thallium orthosilicate in P2_13, cubic; HSE06, on r²SCAN's cells; slope of the HSE06 band gap with pressure -71 meV per GPa; HSE06 gap's slope with the logarithm of the volume 0.89 eV